Simulation summary

Compound; Symmetry; Case; Method; Effective mass of electrons [mₑ]
In3Al3P4As2; P3m1; +1% biaxial strain in the (0001) plane; PBEsol+D3; 0.09
rhombohedral NpHO; R-3m; -; DFT (r2SCAN); 1.90